Simulation summary

We ran r2SCAN meta-GGA on LiIrTe2 in P-3m1 (+4.5% shear strain between [11-20] and [1-100]) and found that its mean nearest-neighbour distance is 2.736 Å, its shortest bond length from Li to its first coordination sphere is 2.913 Å and its first-shell Li bond distance (max.) is 3.018 Å.
When holes in BaSrAuSb in F-43m is calculated with r2SCAN + spin-orbit coupling (remark: The undoped crystal's own electrons and holes change the coefficient by 10 μV/K or more up to 10¹⁹ per cm³ at 900 K, and the second set's often at heavier doping and lower temperature too. Those values hang on the gap, and on giving electrons and holes the same relaxation time. r2SCAN usually makes a gap too narrow. HSE06 gives these bands a gap of 0.85 eV), the S at carrier concentration 1e+18 cm⁻³ and T = 600 K is 629 uV/K, the S at carrier concentration 1e+19 cm⁻³ and T = 600 K is 438 uV/K, the S at carrier concentration 1e+20 cm⁻³ and T = 600 K is 250 uV/K and the S at carrier concentration 1e+21 cm⁻³ and T = 600 K is 104 uV/K.
We ran r2SCAN+U on MnZrF6 in R-3 (at 300 K) and found that its 100 × F_cubic/F_harmonic at classical thermal displacements is 21, its four-phonon scattering as a percentage of all scattering of heat-carrying phonons is 35 and its tunnelling contribution as a percentage of thermal conductivity is 32.
We ran HSE06 + spin-orbit coupling on holes in YSO (Y2SiO5) in Pnma and found that its S at carrier concentration 1e+18 cm⁻³ and T = 600 K is 801 uV/K, its S at carrier concentration 1e+19 cm⁻³ and T = 600 K is 603 uV/K, its S at carrier concentration 1e+20 cm⁻³ and T = 600 K is 404 uV/K and its S at carrier concentration 1e+21 cm⁻³ and T = 600 K is 203 uV/K.
When SrPtAu2In in Imm2 is calculated with r2SCAN meta-GGA, the In 5p PDOS per atom integrated over occupied states is 2.2 and the occupied In 5p band center relative to the Fermi level is -3.57 eV.
When Tb4Ga2O9 in P21/c (temperature: 300) is calculated with Boltzmann equation in PET-OMat, on a structure that the potential relaxed and DFT didn't, the MLIP-BTE ⟨κ_lat⟩ at 300 K is 1.90 W m-1 K-1, the BTE-calculated κ_latt in the direction of easiest heat flow at 300 K (ML interatomic potential) is 2.19 W m-1 K-1, the lowest directional lattice thermal conductivity at 300 K from the Boltzmann transport equation with a machine-learning interatomic potential is 1.54 W m-1 K-1, the κ_L,max/κ_L,min at 300 K (MLIP, BTE) is 1.42, the average lattice thermal conductivity without isotope scattering at 300 K from the Boltzmann transport equation with a machine-learned interatomic potential is 1.90 W m-1 K-1 and the phonon ⟨Γ/ω⟩ at 300 K (MLIP, BTE) is 3.70 %.
We ran r2SCAN meta-GGA on Sc5As4S in Immm and found that its electrical resistivity at 300 K is 18.0 μΩ·cm.
We ran r2SCAN meta-GGA on RbScHBP2O9 in P-1 and found that its F_vib(50 K) is 111 meV atom⁻¹, its F_vib(100 K) is 109 meV atom⁻¹, its F_vib(200 K) is 102 meV atom⁻¹, its F_vib(298 K) is 89 meV atom⁻¹, its F_vib(600 K) is 19 meV atom⁻¹ and its F_vib(1000 K) is -122 meV atom⁻¹.
When KTl2BS3 in P21/m is calculated with r2SCAN+rVV10, the calculated E_g is 1.60 eV.
When NbFeGa in Imma is calculated with r2SCAN meta-GGA, the interband imaginary permittivity ε″ at 0.5 eV is 54, the interband imaginary permittivity ε″ at 0.75 eV is 44, the interband imaginary permittivity ε″ at 1 eV is 38, the interband imaginary permittivity ε″ at 1.25 eV is 32, the interband imaginary permittivity ε″ at 1.5 eV is 29 and the interband imaginary permittivity ε″ at 2 eV is 23.
We ran HSE06 hybrid DFT on LiPN2 in P43212 and found that its calculated minimum direct band gap is 5.92 eV and its calculated electronic band gap E_g with SOC included is 5.83 eV.
We ran r2SCAN meta-GGA on cubic Zn2Ti3O8 and found that its highest phonon frequency ω_max is 792 cm⁻¹, its zone-center wavenumber ν_LO of the highest longitudinal mode is 790 cm⁻¹, its DOS-weighted average phonon frequency ω_av is 379 cm⁻¹, its equivalent Debye temperature for the first phonon frequency moment is 727 K, its largest phonon DOS gap is 29 cm⁻¹ and its energy of zero-point lattice vibrations is 70.5 meV atom⁻¹.
When Cr incorporated on the Fe sublattice (Cr_Fe) in beta-LFP (1 in every 4 substituted) is calculated with r2SCAN meta-GGA (remark: doubtful: the reference from which the result counts may be unsound), the substitutional energy is -0.90 eV.
We ran HSE06 + spin-orbit coupling on free carriers (electrons) in CuTaS3 in Pnma and found that its S at carrier concentration 1e+18 cm⁻³ and T = 900 K is -590 uV/K, its S at carrier concentration 1e+19 cm⁻³ and T = 900 K is -532 uV/K, its S at carrier concentration 1e+20 cm⁻³ and T = 900 K is -336 uV/K and its S at carrier concentration 1e+21 cm⁻³ and T = 900 K is -143 uV/K.
We ran HSE06 + spin-orbit coupling on free carriers (electrons) in LBO (lithium triborate) in Pna21 and found that its maximum power factor per unit relaxation time (PF/τ) at 300 K is 16 ×10¹⁰ W/(m K² s), its maximum power factor per unit relaxation time (PF/τ) at 600 K is 31 ×10¹⁰ W/(m K² s) and its maximum power factor per unit relaxation time (PF/τ) at 900 K is 38 ×10¹⁰ W/(m K² s).
When Sr4Sb6O19 in I23 is calculated with r2SCAN meta-GGA, the high-frequency dielectric constant ε_∞ is 3.41, the ionic contribution to the dielectric constant is 7.20, the refractive index is 1.85, the birefringence is 0.000, the electronic zero-frequency reflectivity R(0) is 0.088 and the electronic dipole polarizability is 43.9 Å³ per formula unit.
When GeO in Pca21 is calculated with r2SCAN and r2SCAN+rVV10, the static k value is 10.2.
We ran DFT (PBEsol) on SrCaZn2Cl8 in I-4 and found that its static k value is 9.4.
When TaPtSi in P-62m is calculated with r2SCAN meta-GGA, the intraband plasma frequency is 2.53 eV, the square root of the mean-square Fermi velocity is 2.64 ×10⁵ m/s, the product of resistivity and mean free path is 24.7 ×10⁻¹⁶ Ω m², the minimum plasma frequency is 2.33 eV, the maximum plasma frequency is 2.87 eV and the ρλ product along the best axis is 21.0 ×10⁻¹⁶ Ω m².
When the (11-2) facet of α-calcium pentafluoroaluminate in C2/c (terminated by F over F and F, from the bulk band edges) is calculated with r2SCAN meta-GGA, the surface ionization energy is 9.38 eV.
When ordered Ga0.5Al1.5O3 in P-1 is calculated with r2SCAN meta-GGA, the Fröhlich α (electrons) is 1.57, the electron polaron binding energy is 146 meV, the electron polaron effective mass is 0.51 m0, the Fröhlich electron-phonon coupling parameter for holes is 4.92, the polaron binding energy for holes is 485 meV and the mean energy of the longitudinal polar phonons is 91 meV.
We ran r2SCAN+rVV10 on Cr4GeTe8 in F-43m (at a temperature of 600 K) and found that its wavenumber below which modes carry 50% of the heat in a polycrystal with 100 nm grains is 36 cm⁻¹ and its wavenumber below which modes carry 90% of the heat in a polycrystal with 100 nm grains is 74 cm⁻¹.
When Rb2Cu(SO4)2·6H2O in P21/c is calculated with r2SCAN meta-GGA, the bulk modulus B is 27 GPa.
When Ba2CaOsO6 in Fm-3m is calculated with r2SCAN meta-GGA, the d(log moment)/d(log volume) is 0.04 and the incompressibility K is 125 GPa.
When KZn4P3 in R-3m (temperature: 300, doping: 20) is calculated with a constant relaxation time in r2SCAN, the Seebeck coefficient at 300 K and an electron concentration of 10²⁰ cm⁻³ in the constant relaxation time approximation is -203 uV/K and the S (p-type, 10²⁰ cm⁻³, 300 K, constant τ) is 132 uV/K.
We ran HSE06 hybrid DFT on a neutral N vacancy (site 3 of 3) in Nb4VC2N3 in Amm2 (50-atom cell) and found that its density of electronic states g(E) within roughly 0.4 eV on either side of the Fermi level is 0.385 states/eV per atom.
When NbCr2B4 in Immm is calculated with r2SCAN meta-GGA, the worst-axis ρ_0λ is 27.9 ×10⁻¹⁶ Ω m².
When GaN (P63mc) is measured, the defect level below the conduction band is 17 meV (for Si, donor on Ga site, at donor concentration 3e17 cm-3) and the defect level below the conduction band is 20 meV (for Si, shallow donor, activation energy). We ran r2SCAN with HSE06 band edges on Si incorporated on the Ga sublattice (Si_Ga) in wurtzite gallium nitride in P63mc (remark: further charges may be stable) and found that its (+/0) charge transition level above the VBM is 3.17 eV and its (+/0) charge transition level below the CBM is 0.03 eV.
When In incorporated on the Ge sublattice (In_Ge) in L12 Ni3Ge in Pm-3m (1 in every 8 substituted) is calculated with BEEF-vdW, the substitutional energy is 1.06 eV.
We ran DFT (PBEsol) on aluminum niobate (AlNbO4) in Cmmm (+3% [100] uniaxial strain) and found that its average volume per atom is 10.6 A^3/atom.
When Mo4IrCoSi2 in P-4m2 is calculated with DFT (PBEsol), the bulk modulus B is 262 GPa.
We ran r2SCAN with HSE06 band edges on Mo incorporated on the vanadium sublattice (Mo_V) in barium orthovanadate (Ba3V2O8) in R-3m and found that its emission FWHM at 300 K for hole capture in charge state 0 is 0.79 eV.